Calculated properties

We ran PET-OMat-S (machine-learned potential) on Bi1 Cl6 K1 Mn1 (P312, #149) and found that its formation energy is -1.47 eV atom⁻¹.